First-principles data

rhombohedral Mg4Pt2Cd (No. 166)
functional: r²SCAN
magnetic moment: 0.00 μB per formula unit

orthorhombic Nd2Mg (No. 63)
functional: r²SCAN
remark: 4f moments left out; the magnetic order is undecided
net magnetic moment: 0.15 μB per formula unit

hexagonal LaRuCuGa3 (No. 187)
functional: r²SCAN
total magnetization per formula unit: 0.00 Bohr magnetons

tetragonal rubidium molybdate (Rb2MoO4) (No. 114)
functional: r²SCAN
magnetic moment per formula unit: 0.00 μB

triclinic Cs8Co2S6Br3 (No. 1)
functional: r²SCAN+rVV10
remark: the magnetic order is undecided
total magnetization per formula unit: 0.00 Bohr magnetons

tetragonal PuGa (No. 139)
functional: v2-sregTM
remark: another spin order may be lower
magnetic moment: 5.43 μB per formula unit

rhombohedral Cu3TiTe2 (No. 166)
functional: HSE06+D3
net magnetic moment: 0.80 μB per formula unit

monoclinic Na2Pd5P3 (No. 15)
functional: r²SCAN
magnetic moment: 0.00 μB/formula unit

tetragonal OsBi2Sb2Br2 (No. 87)
functional: GGA-PBE
net moment per formula unit: 0.00 μB

monoclinic Cd3CuO4 (No. 12)
functional: HSE
remark: other calculations of this phase find no net moment
net magnetic moment: 1.00 μB/formula unit

SrZnVF7 (C2)
functional: PBE+U
remark: another spin order may be lower
net moment per formula unit: 2.0 μB

tetragonal Hf5FeSb2 (No. 140)
functional: r²SCAN
magnetic moment: 2.57 μB/formula unit

tetragonal Be13C5N2 (No. 119)
functional: r²SCAN
net magnetic moment: 0.00 μB/formula unit

cubic Gd2RuH6 (No. 225)
functional: r²SCAN
magnetic moment: 15.55 μB per formula unit

tetragonal Ti9InGa2 (No. 123)
functional: r²SCAN
net magnetic moment: 0.00 μB per formula unit

monoclinic InGa5B2O12 (No. 11)
functional: r²SCAN
total spin moment per formula unit: 0.00 μB

monoclinic Li11BiO7 (No. 15)
functional: r²SCAN
magnetic moment: 0.00 μB/formula unit

tetragonal Hf3Cu2Zn (No. 123)
functional: LAK
remark: another spin order may be lower
net magnetic moment: 1.90 μB per formula unit

cubic ScRh3C (No. 221)
functional: r²SCAN
total magnetic moment: 0.00 μB/formula unit

tetragonal NaCu2TaSe4 (No. 111)
functional: r²SCAN+rVV10
total magnetization per formula unit: 0.00 Bohr magnetons

cubic BaMg2 (No. 227)
functional: r²SCAN
magnetic moment: 0.00 μB/formula unit

orthorhombic Co2PtNi (No. 38)
functional: GGA-PBEsol
remark: another spin order may be lower
total magnetic moment: 4.80 μB per formula unit

Sc5Cr2C7 (Cmmm)
functional: GGA-PBE
magnetic moment: 0.00 μB/formula unit

rhombohedral CuZn2Al3O8 (No. 166)
functional: r²SCAN
magnetic moment: 0.00 μB per formula unit